Computed values

rhombohedral GeSb<sub>2</sub>Te<sub>4</sub>, p-type conduction | r2SCAN with spin–orbit coupling (remark: The undoped crystal's own electrons and holes change the coefficient by 10 μV/K or more up to 10¹⁸ per cm³ at 300 K, up to 10¹⁹ at 600 K and up to 10²⁰ at 900 K, and the second set's often at heavier doping and lower temperature too. Those values hang on the gap, and on giving electrons and holes the same relaxation time. r2SCAN usually makes a gap too narrow. HSE06 gives these bands a gap of 0.21 eV) | peak τ-scaled power factor σS²/τ at room temperature 18 ×10¹⁰ W/(m K² s) | peak τ-scaled power factor σS²/τ at 600 K 42 ×10¹⁰ W/(m K² s) | peak τ-scaled power factor σS²/τ at 900 K 64 ×10¹⁰ W/(m K² s)
LaMgAuP2 (P3m1), electrons | HSE06 with spin–orbit coupling | peak τ-scaled power factor σS²/τ at room temperature 14 ×10¹⁰ W/(m K² s) | peak τ-scaled power factor σS²/τ at 600 K 35 ×10¹⁰ W/(m K² s) | peak τ-scaled power factor σS²/τ at 900 K 62 ×10¹⁰ W/(m K² s)
monoclinic TiSnO<sub>3</sub> (P2<sub>1</sub>/m), p-type conduction | r2SCAN with spin–orbit coupling | peak τ-scaled power factor σS²/τ at room temperature 8.2 ×10¹⁰ W/(m K² s) | peak τ-scaled power factor σS²/τ at 600 K 19 ×10¹⁰ W/(m K² s) | peak τ-scaled power factor σS²/τ at 900 K 30 ×10¹⁰ W/(m K² s)
Sr2PdTiO6 (I4/m), electrons | HSE06 with spin–orbit coupling | peak relaxation-time-normalized power factor at room temperature with S at least 100 μV K⁻¹ in absolute value 24 ×10¹⁰ W/(m K² s)
tetragonal HoB<sub>4</sub> (P4/mbm), n-type conduction | r2SCAN with spin–orbit coupling (remark: The undoped crystal's own electrons and holes change the coefficient by 10 μV/K or more up to 10²¹ per cm³ at 300 K, up to 10²¹ at 600 K and up to 10²¹ at 900 K, and the second set's often at heavier doping and lower temperature too. Those values, of which some even have their sign reversed, hang on the overlap, and on giving electrons and holes the same relaxation time. r2SCAN can close a real gap) | peak τ-scaled power factor σS²/τ at room temperature 0.17 ×10¹⁰ W/(m K² s) | peak τ-scaled power factor σS²/τ at 600 K 0.84 ×10¹⁰ W/(m K² s) | peak τ-scaled power factor σS²/τ at 900 K 1.6 ×10¹⁰ W/(m K² s)
Sn3As2S6 (P-3), holes | HSE06 with spin–orbit coupling | peak τ-scaled power factor σS²/τ at room temperature 2.0 ×10¹⁰ W/(m K² s) | peak τ-scaled power factor σS²/τ at 600 K 5.5 ×10¹⁰ W/(m K² s) | peak τ-scaled power factor σS²/τ at 900 K 10 ×10¹⁰ W/(m K² s)
In3AlSb4 (I-42m), electrons | HSE06 with spin–orbit coupling | peak relaxation-time-normalized power factor at room temperature with S at least 100 μV K⁻¹ in absolute value 0.79 ×10¹⁰ W/(m K² s)
tetragonal ordered Cs<sub>0.5</sub>Li<sub>0.5</sub>Br (P4/nmm), n-type conduction | HSE06 with spin–orbit coupling | peak τ-scaled power factor σS²/τ at room temperature 2.4 ×10¹⁰ W/(m K² s) | peak τ-scaled power factor σS²/τ at 600 K 6.8 ×10¹⁰ W/(m K² s) | peak τ-scaled power factor σS²/τ at 900 K 13 ×10¹⁰ W/(m K² s)
Na3Bi (Fm-3m), electrons | HSE06 with spin–orbit coupling | peak τ-scaled power factor σS²/τ at room temperature 4.6 ×10¹⁰ W/(m K² s) | peak τ-scaled power factor σS²/τ at 600 K 15 ×10¹⁰ W/(m K² s) | peak τ-scaled power factor σS²/τ at 900 K 30 ×10¹⁰ W/(m K² s)
rhombohedral InNbO<sub>3</sub> (R-3), p-type conduction | HSE06 with spin–orbit coupling | peak τ-scaled power factor σS²/τ at room temperature 3.0 ×10¹⁰ W/(m K² s) | peak τ-scaled power factor σS²/τ at 600 K 8.2 ×10¹⁰ W/(m K² s) | peak τ-scaled power factor σS²/τ at 900 K 14 ×10¹⁰ W/(m K² s)
monoclinic CaHAsO<sub>4</sub>·2H<sub>2</sub>O (Cc), p-type conduction | HSE06 with spin–orbit coupling (remark: The holes are so heavy that they may hop rather than move in bands, which the calculation assumes) | peak τ-scaled power factor σS²/τ at room temperature 6.7 ×10¹⁰ W/(m K² s) | peak τ-scaled power factor σS²/τ at 600 K 7.5 ×10¹⁰ W/(m K² s) | peak τ-scaled power factor σS²/τ at 900 K 7.2 ×10¹⁰ W/(m K² s)
ZnSe2O5 (Pbcn), holes | HSE06 with spin–orbit coupling | peak τ-scaled power factor σS²/τ at room temperature 6.3 ×10¹⁰ W/(m K² s) | peak τ-scaled power factor σS²/τ at 600 K 16 ×10¹⁰ W/(m K² s) | peak τ-scaled power factor σS²/τ at 900 K 24 ×10¹⁰ W/(m K² s)
orthorhombic Cs<sub>2</sub>ZrSe<sub>3</sub> (Cmcm), n-type conduction | r2SCAN with spin–orbit coupling | peak τ-scaled power factor σS²/τ at room temperature 15 ×10¹⁰ W/(m K² s) | peak τ-scaled power factor σS²/τ at 600 K 24 ×10¹⁰ W/(m K² s) | peak τ-scaled power factor σS²/τ at 900 K 28 ×10¹⁰ W/(m K² s)
tetragonal Ga<sub>2</sub>GeTe (I-42d), p-type conduction | HSE06 with spin–orbit coupling | peak relaxation-time-normalized power factor at room temperature with S at least 100 μV K⁻¹ in absolute value 4.9 ×10¹⁰ W/(m K² s) | peak relaxation-time-normalized power factor at 600 K with S at least 100 μV K⁻¹ in absolute value 20 ×10¹⁰ W/(m K² s) | peak relaxation-time-normalized power factor at 900 K with S at least 100 μV K⁻¹ in absolute value 45 ×10¹⁰ W/(m K² s)
monoclinic Ga<sub>3</sub>AsS<sub>3</sub> (Cm), p-type conduction | HSE06 with spin–orbit coupling | peak τ-scaled power factor σS²/τ at room temperature 12 ×10¹⁰ W/(m K² s) | peak τ-scaled power factor σS²/τ at 600 K 26 ×10¹⁰ W/(m K² s) | peak τ-scaled power factor σS²/τ at 900 K 34 ×10¹⁰ W/(m K² s)
tetragonal Ag<sub>2</sub>CdSnSe<sub>4</sub> (I-42m), p-type conduction | r2SCAN with spin–orbit coupling (remark: The undoped crystal's own electrons and holes change the coefficient by 10 μV/K or more up to 10¹⁸ per cm³ at 300 K, up to 10¹⁹ at 600 K and up to 10²⁰ at 900 K, and the second set's often at heavier doping and lower temperature too. Those values, of which some even have their sign reversed, hang on the gap, and on giving electrons and holes the same relaxation time. r2SCAN usually makes a gap too narrow. HSE06 gives these bands a gap of 0.65 eV) | peak τ-scaled power factor σS²/τ at room temperature 12 ×10¹⁰ W/(m K² s) | peak τ-scaled power factor σS²/τ at 600 K 38 ×10¹⁰ W/(m K² s) | peak τ-scaled power factor σS²/τ at 900 K 62 ×10¹⁰ W/(m K² s)
monoclinic Ag<sub>3</sub>SnP<sub>7</sub> (P2<sub>1</sub>/m), p-type conduction | r2SCAN with spin–orbit coupling (remark: The undoped crystal's own electrons and holes change the coefficient by 10 μV/K or more up to 10¹⁸ per cm³ at 600 K and up to 10¹⁹ at 900 K, and the second set's often at heavier doping and lower temperature too. Those values hang on the gap, and on giving electrons and holes the same relaxation time. r2SCAN usually makes a gap too narrow. HSE06 gives these bands a gap of 1.09 eV) | peak τ-scaled power factor σS²/τ at room temperature 8.6 ×10¹⁰ W/(m K² s) | peak τ-scaled power factor σS²/τ at 600 K 25 ×10¹⁰ W/(m K² s) | peak τ-scaled power factor σS²/τ at 900 K 39 ×10¹⁰ W/(m K² s)
orthorhombic NdScO<sub>3</sub> (Pnma), n-type conduction | HSE06 hybrid DFT | peak τ-scaled power factor σS²/τ at room temperature 24 ×10¹⁰ W/(m K² s) | peak τ-scaled power factor σS²/τ at 600 K 47 ×10¹⁰ W/(m K² s) | peak τ-scaled power factor σS²/τ at 900 K 55 ×10¹⁰ W/(m K² s)
monoclinic GaAl<sub>2</sub>N<sub>3</sub> (Cc), n-type conduction | HSE06 with spin–orbit coupling | peak τ-scaled power factor σS²/τ at room temperature 9.4 ×10¹⁰ W/(m K² s) | peak τ-scaled power factor σS²/τ at 600 K 28 ×10¹⁰ W/(m K² s) | peak τ-scaled power factor σS²/τ at 900 K 52 ×10¹⁰ W/(m K² s)
tetragonal CdSiP<sub>2</sub> (I-42d), n-type conduction | HSE06 with spin–orbit coupling | peak relaxation-time-normalized power factor at room temperature with S at least 100 μV K⁻¹ in absolute value 2.6 ×10¹⁰ W/(m K² s) | peak relaxation-time-normalized power factor at 600 K with S at least 100 μV K⁻¹ in absolute value 23 ×10¹⁰ W/(m K² s) | peak relaxation-time-normalized power factor at 900 K with S at least 100 μV K⁻¹ in absolute value 50 ×10¹⁰ W/(m K² s)
C26H32N4O8Zn (P-1), holes | r2SCAN with spin–orbit coupling (remark: The holes are so heavy that they may hop rather than move in bands, which the calculation assumes) | peak τ-scaled power factor σS²/τ at room temperature 1.4 ×10¹⁰ W/(m K² s) | peak τ-scaled power factor σS²/τ at 600 K 0.77 ×10¹⁰ W/(m K² s) | peak τ-scaled power factor σS²/τ at 900 K 0.52 ×10¹⁰ W/(m K² s)
cubic Bi<sub>12</sub>SnO<sub>20</sub> (I23), p-type conduction | HSE06 with spin–orbit coupling | peak τ-scaled power factor σS²/τ at room temperature 11 ×10¹⁰ W/(m K² s) | peak τ-scaled power factor σS²/τ at 600 K 26 ×10¹⁰ W/(m K² s) | peak τ-scaled power factor σS²/τ at 900 K 33 ×10¹⁰ W/(m K² s)
triclinic TlC<sub>3</sub>H<sub>2</sub>S (P-1), p-type conduction | r2SCAN with spin–orbit coupling | peak τ-scaled power factor σS²/τ at room temperature 14 ×10¹⁰ W/(m K² s) | peak τ-scaled power factor σS²/τ at 600 K 23 ×10¹⁰ W/(m K² s) | peak τ-scaled power factor σS²/τ at 900 K 26 ×10¹⁰ W/(m K² s)
rhombohedral InSnTe (R-3m), p-type conduction | HSE06 with spin–orbit coupling | peak relaxation-time-normalized power factor at room temperature with S at least 100 μV K⁻¹ in absolute value 3.8 ×10¹⁰ W/(m K² s)
IrSbTe (P213), electrons | r2SCAN with spin–orbit coupling (remark: The undoped crystal's own electrons and holes change the coefficient by 10 μV/K or more up to 10¹⁹ per cm³ at 900 K, and the second set's often at heavier doping and lower temperature too. Those values hang on the gap, and on giving electrons and holes the same relaxation time. r2SCAN usually makes a gap too narrow. HSE06 gives these bands a gap of 1.22 eV) | peak τ-scaled power factor σS²/τ at room temperature 5.1 ×10¹⁰ W/(m K² s) | peak τ-scaled power factor σS²/τ at 600 K 25 ×10¹⁰ W/(m K² s) | peak τ-scaled power factor σS²/τ at 900 K 54 ×10¹⁰ W/(m K² s)
monoclinic Na<sub>2</sub>Cd(SO<sub>4</sub>)<sub>2</sub> (C2/c), n-type conduction | HSE06 with spin–orbit coupling | peak τ-scaled power factor σS²/τ at room temperature 3.1 ×10¹⁰ W/(m K² s) | peak τ-scaled power factor σS²/τ at 600 K 8.5 ×10¹⁰ W/(m K² s) | peak τ-scaled power factor σS²/τ at 900 K 15 ×10¹⁰ W/(m K² s)
ramsdellite-type TiO<sub>2</sub>, p-type conduction | HSE06 with spin–orbit coupling | peak τ-scaled power factor σS²/τ at room temperature 11 ×10¹⁰ W/(m K² s) | peak τ-scaled power factor σS²/τ at 600 K 31 ×10¹⁰ W/(m K² s) | peak τ-scaled power factor σS²/τ at 900 K 48 ×10¹⁰ W/(m K² s)
wurtzite BeTe (P6<sub>3</sub>mc), n-type conduction | HSE06 with spin–orbit coupling | peak relaxation-time-normalized power factor at room temperature with S at least 100 μV K⁻¹ in absolute value 44 ×10¹⁰ W/(m K² s)
cubic CaRh<sub>2</sub>O<sub>4</sub> (Fd-3m), n-type conduction | HSE06 with spin–orbit coupling | peak τ-scaled power factor σS²/τ at room temperature 23 ×10¹⁰ W/(m K² s) | peak τ-scaled power factor σS²/τ at 600 K 54 ×10¹⁰ W/(m K² s) | peak τ-scaled power factor σS²/τ at 900 K 75 ×10¹⁰ W/(m K² s)
HP-Bi2O3 (P31c), electrons | HSE06 with spin–orbit coupling | peak relaxation-time-normalized power factor at room temperature with S at least 100 μV K⁻¹ in absolute value 2.4 ×10¹⁰ W/(m K² s) | peak relaxation-time-normalized power factor at 600 K with S at least 100 μV K⁻¹ in absolute value 6.7 ×10¹⁰ W/(m K² s) | peak relaxation-time-normalized power factor at 900 K with S at least 100 μV K⁻¹ in absolute value 18 ×10¹⁰ W/(m K² s)
monoclinic Ba<sub>3</sub>MoO<sub>6</sub> (C2/m), p-type conduction | r2SCAN with spin–orbit coupling | peak τ-scaled power factor σS²/τ at room temperature 5.8 ×10¹⁰ W/(m K² s) | peak τ-scaled power factor σS²/τ at 600 K 17 ×10¹⁰ W/(m K² s) | peak τ-scaled power factor σS²/τ at 900 K 24 ×10¹⁰ W/(m K² s)
hexagonal Al<sub>3</sub>BC (P6<sub>3</sub>/mmc), n-type conduction | r2SCAN with spin–orbit coupling (remark: The undoped crystal's own electrons and holes change the coefficient by 10 μV/K or more up to 10¹⁹ per cm³ at 900 K, and the second set's often at heavier doping and lower temperature too. Those values hang on the gap, and on giving electrons and holes the same relaxation time. r2SCAN usually makes a gap too narrow. HSE06 gives these bands a gap of 0.99 eV) | peak relaxation-time-normalized power factor at 600 K with S at least 100 μV K⁻¹ in absolute value 26 ×10¹⁰ W/(m K² s) | peak relaxation-time-normalized power factor at 900 K with S at least 100 μV K⁻¹ in absolute value 59 ×10¹⁰ W/(m K² s)